Computed values

Formula, Symmetry, Method, Result
sodium scandium copper chloride (NaScCu₂Cl₆), "R3̄, #148", r2SCAN, "cell volume V (hexagonal axes, Z = 3) 682.4 Å³"
intermetallic Zr₂AgAuCd₄, "Amm2, #38", HSE06, cell volume V (Z = 2) 327.4 Å³; volume per atom 20.46 Å³
intermetallic TiWRuAg, "P4mm, #99", PBEsol, cell volume V 62.24 Å³; number of atoms in the cell 4; volume per atom 15.56 Å³
SnPb4Se5, R-3m, PBEsol, "cell volume V (hexagonal axes, Z = 3) 838.7 Å³"
Sb₂S₃, "R3̄m, #166", PBE+D3, cell volume V (hexagonal axes) 367.0 Å³; number of formula units Z 3
ZrNbSi₂P₅, "R3m, #160", r2SCAN+D4, cell volume V (hexagonal axes) 520.3 Å³; number of formula units Z 3; volume per atom 19.27 Å³
zinc lead tin oxide (ZnPbSn₂O₆), "R3, #146", MACE-MPA-0 (machine-learned potential), cell volume V (hexagonal axes) 392.7 Å³; number of atoms in the cell 30; volume per atom 13.09 Å³
Cd₂Hg₂SeTe₂S, "Cm, #8", PBEsol, cell volume V 974.8 Å³; number of formula units Z 4; volume per atom 30.46 Å³
ytterbium magnesium antimonide (YbMg₂Sb₂), "P3̄m1, #164", PBEsol, cell volume V (5 atoms) 135.3 Å³
zinc mercury sulfide (ZnHg₃S₄), "I4̄2m, #121", PBEsol, cell volume V 378.0 Å³; number of atoms in the cell 16
TiSi₃C₄, "P3m1, #156", mBEEF, cell volume V 87.29 Å³; number of atoms in the cell 8
Na₆Ni₃MnSb₂O₁₂, "P2, #3", r2SCAN+U, cell volume V (24 atoms) 265.0 Å³; volume per atom 11.04 Å³
intermetallic CdPdNiIn, "F4̄3m, #216", HSE06, cell volume V (Z = 4) 259.2 Å³
intermetallic Ta₂TiNi₆Al₃, "Immm, #71", r2SCAN, cell volume V 309.5 Å³; number of formula units Z 2
Sc4CoPd2Zn, R-3m, mBEEF, "cell volume V (hexagonal axes, 24 atoms) 420.2 Å³"
ZnGaPO, "P2₁, #4", r2SCAN+rVV10, cell volume V 1281 Å³; number of atoms in the cell 80
In₄Te₂SeS, "P3m1, #156", PET-MAD-S 1.6+D3(BJ) (machine-learned potential), cell volume V 252.3 Å³; number of formula units Z 1; volume per atom 31.54 Å³
calcium lanthanum hydride (CaLaH₅), "R3m, #160", r2SCAN, "cell volume V (hexagonal axes, 21 atoms) 254.7 Å³"
Ni15AlSb4, P4/mmm, r2SCAN, cell volume V 244.8 Å³; number of atoms in the cell 20
rock salt AgF, -, optB88-vdW, cell volume V (8 atoms) 123.5 Å³
Ga2Hf3C4P, R3m, PBEsol, "cell volume V (hexagonal axes, 30 atoms) 380.7 Å³; volume per atom 12.69 Å³"
AlBN2, C2/m, rev-vdW-DF2, cell volume V 174.4 Å³; number of formula units Z 4
NbNiSi2, P4/nmm, PET-OMat-S (machine-learned potential), cell volume V (Z = 2) 111.6 Å³
Lu₂O₂S, "P3̄m1, #164", HSE06, cell volume V 77.45 Å³; number of formula units Z 1
BaCaSbH, "P6̄m2, #187", PBEsol, cell volume V 109.1 Å³; number of atoms in the cell 4
intermetallic Sc₂Pd₃Au₄, "C2/m, #12", PET-MAD-S 1.6 (machine-learned potential), cell volume V (Z = 2) 305.2 Å³; volume per atom 16.95 Å³
tungsten cobalt nickel silicide (WCo₄NiSi₉), "R3m, #160", r2SCAN, "cell volume V (hexagonal axes, 45 atoms) 582.1 Å³"
intermetallic MgAg₃, "I4/mmm, #139", PET-OMAD-S (machine-learned potential), cell volume V 135.4 Å³; number of atoms in the cell 8
WSn2, P6422, PBE, cell volume V 179.4 Å³; number of atoms in the cell 9
YAgOSe, R-3m, SevenNet-l3i5 (machine-learned potential), "cell volume V (hexagonal axes, 24 atoms) 459.5 Å³; volume per atom 19.14 Å³"
lithium oxide (LiO), "C2/m, #12", r2SCAN, cell volume V 69.89 Å³; number of atoms in the cell 8
indium gallium antimonide (InGa₅Sb₆), "P3m1, #156", PBEsol, cell volume V (Z = 1) 354.5 Å³